DFT results

Within r²SCAN+SOC, electrons in KN3H8 (space group C2221) is found to have a maximum S²σ/τ at 300 K of 2.9 ×10¹⁰ W/(m K² s), a maximum S²σ/τ at 600 K of 7.9 ×10¹⁰ W/(m K² s) and a maximum S²σ/τ at 900 K of 14 ×10¹⁰ W/(m K² s).
Holes in GaAuO2 (space group R-3m) was studied in r²SCAN+SOC (remark: The undoped crystal's own electrons and holes change the coefficient by 10 μV/K or more up to 10¹⁸ per cm³ at 300 K, up to 10²⁰ at 600 K and up to 10²⁰ at 900 K, and the second set's often at heavier doping and lower temperature too. Those values hang on the gap, and on giving electrons and holes the same relaxation time. r2SCAN usually makes a gap too narrow. HSE06 gives these bands a gap of 0.94 eV), where its maximum S²σ/τ at 300 K equals 25 ×10¹⁰ W/(m K² s), its maximum S²σ/τ at 600 K equals 74 ×10¹⁰ W/(m K² s) and its maximum S²σ/τ at 900 K equals 120 ×10¹⁰ W/(m K² s).
Within r²SCAN+SOC, electrons in IrSbP (space group P21/c) (remark: The undoped crystal's own electrons and holes change the coefficient by 10 μV/K or more up to 10¹⁸ per cm³ at 900 K, and the second set's often at heavier doping and lower temperature too. Those values hang on the gap, and on giving electrons and holes the same relaxation time. r2SCAN usually makes a gap too narrow. HSE06 gives these bands a gap of 1.39 eV) is found to have a maximum S²σ/τ at 300 K of 18 ×10¹⁰ W/(m K² s), a maximum S²σ/τ at 600 K of 45 ×10¹⁰ W/(m K² s) and a maximum S²σ/τ at 900 K of 64 ×10¹⁰ W/(m K² s).
Electrons in AlBiTeO6 (space group P312) was studied in HSE06+SOC, where its (PF/τ)_max (300 K, abs(S) ≥ 100 μV/K) equals 4.5 ×10¹⁰ W/(m K² s).
Holes in defect chalcopyrite CdAl2S4 (space group I-4) was studied in HSE06+SOC, where its maximum S²σ/τ at 300 K equals 36 ×10¹⁰ W/(m K² s), its maximum S²σ/τ at 600 K equals 39 ×10¹⁰ W/(m K² s) and its maximum S²σ/τ at 900 K equals 40 ×10¹⁰ W/(m K² s).
Within r²SCAN+SOC, electrons in ordered GeTe0.5Se0.5 (space group R-3m) (remark: The undoped crystal's own electrons and holes change the coefficient by 10 μV/K or more up to 10¹⁸ per cm³ at 300 K, up to 10¹⁹ at 600 K and up to 10²⁰ at 900 K, and the second set's often at heavier doping and lower temperature too. Those values, of which some even have their sign reversed, hang on the gap, and on giving electrons and holes the same relaxation time. r2SCAN usually makes a gap too narrow. HSE06 gives these bands a gap of 0.44 eV) is found to have a (PF/τ)_max (300 K, abs(S) ≥ 100 μV/K) of 100 ×10¹⁰ W/(m K² s).
Holes in SrB4O7 (space group Pmn21) was studied in r²SCAN+SOC (remark: The holes are so heavy that they may hop rather than move in bands, which the calculation assumes), where its maximum S²σ/τ at 300 K equals 15 ×10¹⁰ W/(m K² s), its maximum S²σ/τ at 600 K equals 21 ×10¹⁰ W/(m K² s) and its maximum S²σ/τ at 900 K equals 23 ×10¹⁰ W/(m K² s).
Electrons in SrGeO3 (space group P-1) was studied in r²SCAN+SOC, where its maximum S²σ/τ at 300 K equals 2.7 ×10¹⁰ W/(m K² s), its maximum S²σ/τ at 600 K equals 7.5 ×10¹⁰ W/(m K² s) and its maximum S²σ/τ at 900 K equals 14 ×10¹⁰ W/(m K² s).